- YSc2InN4 in No. 139: PET-OMAD-S (machine-learned potential) unit-cell volume (16 atoms) 197.7 Å³, volume per atom 12.36 Å³
- Sn3GeSe4 in No. 123: GGA-PBEsol unit-cell volume 199.9 Å³, number of formula units Z 1, volume per atom 24.98 Å³